Computed values

formula & symmetry & theory & remark & result \\
\hline
tetragonal CoPtCu$_2$ & I$\bar{4}$m2 & PBEsol & - & unit cell volume (8 atoms) 97.82 Å³ \\
monoclinic AgInSn$_2$S$_6$ & C2/m & r2SCAN & - & unit cell volume (Z = 2) 466.2 Å³ \\
tetragonal Ru$_4$AuAl$_5$ & P4/mmm & MACE-MPA-0 (machine-learned potential) & - & unit cell volume (10 atoms) 140.5 Å³ \\
tetragonal GdBi$_2$O$_4$Cl & P4/mmm & PBEsol & - & unit cell volume (Z = 1) 132.7 Å³ \\
monoclinic ZrHf$_5$C$_6$ & C2/m & SCAN & - & unit cell volume (Z = 2) 297.5 Å³ \\
tetragonal La$_5$ScIn$_2$N$_2$ & I4/mmm & HSE06 & - & unit cell volume (20 atoms) 509.0 Å³ \\
Si4SnGe3 & Pm-3m & r2SCAN & - & unit cell volume (8 atoms) 151.0 Å³ \\
trigonal LaLuY$_2$O$_6$ & P3m1 & MACE-MPA-0 (machine-learned potential) & - & unit cell volume (Z = 1) 142.2 Å³ \\
3R-ZrCl$_2$ & - & vdW-DF3-opt2 & - & unit cell volume (hexagonal axes, Z = 3) 189.9 Å³; volume per atom 21.10 Å³ \\
monoclinic Bi$_2$AlS$_4$Cl & C2/m & HSE06+D3 & - & unit cell volume 334.6 Å³; number of atoms in the cell 16 \\
CsCl-type HgMn & Pm-3m & PBEsol & - & unit cell volume 33.80 Å³; number of formula units Z 1; volume per atom 16.90 Å³ \\
monoclinic IrCo$_3$Si$_4$ & Pm & PET-OMat-S (machine-learned potential) & - & unit cell volume 99.29 Å³; number of formula units Z 1 \\
CsGaCl4 & P4/nbm & PBE & - & unit cell volume (12 atoms) 606.2 Å³ \\
tetragonal Sr$_{11}$Ir$_4$O$_{24}$ & I4$_1$/a & r2SCAN & - & unit cell volume (Z = 4) 2196 Å³; volume per atom 14.08 Å³ \\
Co2AuAl4 & Imm2 & HSE03 & - & unit cell volume 189.9 Å³; number of formula units Z 2 \\
Al & Fm-3m & LDA & - & unit cell volume 63.51 Å³; number of atoms in the cell 4 \\
NbTaCu2Al4 & C2, #5 & HSE06 & - & unit cell volume 730.2 Å³; number of atoms in the cell 48 \\
HfNb2TiO8 & Imm2 & PBEsol & - & unit cell volume 277.8 Å³; number of formula units Z 2 \\
Ba4S3 & Pm-3m & r2SCAN & - & unit cell volume 262.8 Å³; number of atoms in the cell 7 \\
tetragonal NaDyPb$_2$ & P4/mmm & r2SCAN & - & unit cell volume 113.4 Å³; number of atoms in the cell 4 \\
monoclinic CsH$_2$PO$_3$S & Cm & r2SCAN & - & unit cell volume 268.0 Å³; number of atoms in the cell 16 \\
triclinic Zr$_4$Cd$_2$O & P$\bar{1}$ & HSE06 & - & unit cell volume 135.8 Å³; number of formula units Z 1; volume per atom 19.40 Å³ \\
AgPbI3 & Cmcm & PBEsol & - & unit cell volume 691.6 Å³; number of formula units Z 4 \\
monoclinic Nb$_2$CrCN$_2$ & Pm & optPBE-vdW & - & unit cell volume (6 atoms) 62.01 Å³; volume per atom 10.33 Å³ \\
tetragonal NaNdTe$_2$ & I4$_1$/amd & r2SCAN+rVV10 & - & unit cell volume (Z = 4) 524.0 Å³; volume per atom 32.75 Å³ \\
Zr2Co3Ru & P63/mmc & r2SCAN & - & unit cell volume 175.3 Å³; number of atoms in the cell 12 \\
rhombohedral Ga$_2$SeS & R3m & r2SCAN+rVV10 & - & unit cell volume (hexagonal axes) 276.5 Å³; number of formula units Z 3 \\
orthorhombic ZrMn$_2$Co$_2$Cu & Imm2 & SevenNet-l3i5 (machine-learned potential) & not the ground state & unit cell volume (Z = 2) 156.6 Å³; volume per atom 13.05 Å³ \\
SrRhCoSn2 & P4/nmm & r2SCAN & - & unit cell volume 211.0 Å³; number of atoms in the cell 10 \\
rhombohedral Pb$_2$SSe & R$\bar{3}$m & PBEsol & - & unit cell volume (hexagonal axes) 323.0 Å³; number of formula units Z 3 \\
CaNiZn & Pnma & r2SCAN & - & unit cell volume (Z = 4) 218.0 Å³ \\
Heusler NbCo2Al & Fm-3m & PBEsol & - & unit cell volume (Z = 4) 204.4 Å³ \\